Calculated properties

HSE06 run on H in an interstitial site at the interface of a TiN(001) film with an InP(001) substrate, impurity sheet density 1.43×10¹⁴ cm⁻² (remark: the contact is strongly strained; an idealized interface; the same calculation in r2SCAN failed its lab check on Si and Ge) finished: energy to transfer the dopant from the TiN interior to the interface = -2.72 eV
HSE06 run on P occupying the Si site at the SiO2/Si(110) boundary, abrupt model, impurity sheet density 1.59×10¹⁴ cm⁻² (remark: a nearly equal site gives another shift; an idealized interface; this method failed its lab check) finished: segregation energy from bulk Si = 0.00 eV
r2SCAN run on C in place of As at the interface of ErAs(001) on GaAs(001), ending in As, 0.78×10¹⁴ per cm² (remark: an idealized interface; this method failed its lab check on Si and Ge) finished: energy to transfer the dopant from the GaAs interior to the interface = -0.20 eV, energy to transfer the dopant from the ErAs interior to the interface = -1.04 eV
HSE06 run on Pt_Ti at the C49-TiSi2(010)/Si(001) interface, impurity sheet density 1.69×10¹⁴ cm⁻² (remark: another sort of site lies lower; the contact is strongly strained; an idealized interface; the same calculation in r2SCAN failed its lab check) finished: energy change on moving the dopant from bulk C49-TiSi2 to the interface = -2.54 eV
HSE06 run on WSi2(110)/Si(111), H interstitial at the interface, impurity sheet density 1.95×10¹⁴ cm⁻² (remark: another sort of site lies lower; a nearly equal site gives another shift; the contact is strongly strained; a lone dopant may differ; an idealized interface; the same calculation in r2SCAN failed its lab check) finished: segregation energy from bulk Si = -1.29 eV, energy to transfer the dopant from the WSi2 interior to the interface = -1.19 eV, relative solute energy in bulk WSi2 (solute in bulk Si taken as zero) = -0.10 eV
r2SCAN run on substitutional Tl impurity (Ge or Si site) at the Ge-on-Si(001) interface, impurity sheet density 0.84×10¹⁴ cm⁻² finished: segregation energy from bulk Si = -0.36 eV, segregation energy from bulk Ge = 0.10 eV
r2SCAN run on Sn in place of Si at the interface of β-Si3N4 on Si(111), 1.95×10¹⁴ per cm² (remark: a nearly equal site gives another shift; an idealized interface; this method failed its lab check) finished: segregation energy from bulk Si = -0.43 eV, segregation energy from bulk β-Si3N4 = -3.76 eV, dopant partitioning energy, β-Si3N4 relative to Si = 3.34 eV, ΔV_dopant (electron energy, Si3N4 − Si) = 0.00 eV
HSE06 run on interstitial Li at the GaP/Si(001) interface, impurity sheet density 1.69×10¹⁴ cm⁻² finished: segregation energy from bulk Si = 0.01 eV, energy to transfer the dopant from the GaP interior to the interface = -0.37 eV, relative solute energy in bulk GaP (solute in bulk Si taken as zero) = 0.38 eV
r2SCAN run on Li as an interstitial at the interface of Ge on Si0.25Ge0.75(001), 0.79×10¹⁴ per cm² (remark: the alloy is an ordered stand-in) finished: energy to transfer the dopant from the Si0.25Ge0.75 interior to the interface = 0.01 eV, segregation energy from bulk Ge = 0.00 eV
r2SCAN run on nitrogen replacing silicon at the interface between Sc3Si5(11-20) and Si(001), impurity sheet density 1.12×10¹⁴ cm⁻² (remark: another sort of site lies lower; an idealized interface; this method failed its lab check) finished: segregation energy from bulk Si = -1.82 eV, energy to transfer the dopant from the Sc3Si5 interior to the interface = -0.20 eV, relative solute energy in bulk Sc3Si5 (solute in bulk Si taken as zero) = -1.62 eV, Δφ_Bn, doped minus clean interface = 0.06 eV
HSE06 run on Si0.5Ge0.5 on (111) Si with Sb substitution for either Ge or Si at the interface, impurity sheet density 1.95×10¹⁴ cm⁻² (remark: the alloy is an ordered stand-in) finished: segregation energy from bulk Si = 0.01 eV, energy to transfer the dopant from the Si0.5Ge0.5 interior to the interface = -0.06 eV, relative solute energy in bulk Si0.5Ge0.5 (solute in bulk Si taken as zero) = 0.08 eV
r2SCAN run on germanium sitting on gallium or indium sites where the In0.5Ga0.5As layer meets the underlying InP(001), impurity sheet density 1.43×10¹⁴ cm⁻² finished: energy to transfer the dopant from the InP interior to the interface = -0.17 eV, energy to transfer the dopant from the In0.5Ga0.5As interior to the interface = 0.03 eV, solute energy within In0.5Ga0.5As referenced to that within InP = -0.20 eV